EuCu2Ge2 (space group I4/mmm)
functional: DFT (r2SCAN)
shear modulus G: 51.9 GPa
elastic modulus: 131 GPa
negative ratio of transverse to axial strain: 0.26
ρ: 7.98 g/cc
bulk modulus (K): 89.2 GPa
Ranganathan–Ostoja-Starzewski anisotropy index: 0.25

BaCa2MgZn4 (space group R-3m)
functional: DFT (r2SCAN)
electric field gradient Vzz at Ba: -7.08 ×10²¹ V/m²
EFG asymmetry parameter η at the Ba site: 0.00
size of the Ba NMR quadrupolar coupling CQ: 40.4 MHz
frequency of the uppermost Ba NQR line: 20.2 MHz
electric field gradient Vzz at Ca: 2.52 ×10²¹ V/m²
EFG asymmetry parameter η at the Ca site: 0.00

MgSnVF6 (space group P-31c)
functional: r2SCAN+U
bulk elastic modulus: 74 GPa

Hf3Se2 (space group I4/mmm), ultrathin sheet, 1 monolayer
functional: r2SCAN+D3(BJ)
remark: doubtful
vacuum work function: 3.87 eV

K3Bi3SnS8 (space group R-3m)
functional: r2SCAN+rVV10
shear modulus G: 24 GPa
elastic modulus: 59 GPa

In3Sn4Bi (space group Pmn21)
functional: DFT (r2SCAN)
ρλ product along the least favorable axis: 18.3 ×10⁻¹⁶ Ω m²

lithium nitridoferrate(III) (space group Ibam)
functional: DFT (r2SCAN)
max. atomic moment: 2.97 μB
saturation magnetization: 0.00 T
energetic preference for ferromagnetism over the lowest-lying alternative ordering: -747 meV per magnetic atom

MgMnRh2 (space group P4/mmm)
functional: DFT (r2SCAN)
density of states at the Fermi level: 0.59 per eV per atom

Na3Fe(AsO4)(BO3) (space group P2_1/m)
functional: r2SCAN+U
net magnetization: 0.00 μB per atom

CuSc3O6 (space group R3)
functional: DFT (r2SCAN)
ρ: 4.39 g/cc
decomposition energy (negative if stable): 98 meV atom⁻¹
cohesive energy: 6.25 eV/atom

InAl2NP2 (space group Imm2), (100) surface, 3.8 Å film
functional: DFT (PBEsol)
surface electron affinity (EA): 3.50 eV

Cs2AgMgF6 (space group P4/mmm)
functional: DFT (r2SCAN)
ab-plane effective electron mass: 0.45 mₑ

Ti3VC2 (space group Imma), (011) surface, ending in C over 2 Ti
functional: DFT (r2SCAN)
average surface stress (fxx + fyy)/2 (positive in tension): 1.3 N/m

Co3CuGa4 (space group R3)
functional: r2SCAN+rVV10
computed electronic band gap: 0.00 eV

AgInGa4Te8 (space group C2)
functional: r2SCAN + spin-orbit coupling
remark: The undoped crystal's own electrons and holes change the coefficient by 10 μV/K or more up to 10¹⁸ per cm³ at 600 K and up to 10¹⁹ at 900 K, and the second set's often at heavier doping and lower temperature too. Those values, of which some even have their sign reversed, hang on the gap, and on giving electrons and holes the same relaxation time. r2SCAN usually makes a gap too narrow. HSE06 gives these bands a gap of 0.75 eV
undoped Seebeck coefficient along the third-best conducting direction at 300 K: -392 uV/K
undoped Seebeck coefficient along the third-best conducting direction at 600 K: -216 uV/K
undoped Seebeck coefficient along the third-best conducting direction at 900 K: -151 uV/K

Ca4MgNb3N8 (space group R-3m)
functional: DFT (r2SCAN)
Ca 3d PDOS at EF (states/eV/Ca atom): 0.12
Nb 4d PDOS at EF (states/eV/Nb atom): 0.41
N 2p PDOS at EF (states/eV/N atom): 0.069

Nb9Pt4Ga (space group I4/mcm)
functional: DFT (r2SCAN)
ρλ product along the least favorable axis: 30.3 ×10⁻¹⁶ Ω m²

U6Co12Ge4C (space group Im-3m)
functional: DFT (r2SCAN)
volume per atom: 14.4 Å³/atom

Ba(SCN)Cl (space group P2_1/m)
functional: DFT (r2SCAN)
band gap pressure coefficient: -75.9 meV/GPa
computed band-gap deformation potential dE_g/d ln V: 2.09 eV
computed direct-gap volume deformation potential aV: 0.93 eV
bulk modulus (K): 27.5 GPa

Ag2Cu2Cl7 (space group P-1)
functional: r2SCAN+U+rVV10
hull distance: 102 meV atom⁻¹
ρ: 3.69 g/cc

Li3SbSe4 (space group I-42m)
functional: hybrid DFT (HSE06)
computed smallest valence-to-conduction band gap at the same k-point: 2.547 eV

LaMn2C2 (space group Fddd)
functional: DFT (r2SCAN)
Drude plasma frequency: 2.07 eV
vF,rms: 2.13 ×10⁵ m/s
bulk resistivity × electron mean free path: 26.4 ×10⁻¹⁶ Ω m²
smallest principal plasma frequency: 1.87 eV
ωp,max: 2.19 eV
ρ × λ (best axis): 23.6 ×10⁻¹⁶ Ω m²

MgPdSn2 (space group P21/m)
functional: DFT (r2SCAN)
volume per atom: 21.6 Å³/atom

Sc5CSe4 (space group I4/m), point defect P_{Se}, 1-in-12 replacement
functional: DFT (r2SCAN)
lattice constant a: 8.416 angstrom
cell length c: 5.342 angstrom
average distance from the impurity site to the 6 nearest atoms: 2.631 angstrom
change in average atomic volume: -0.568 %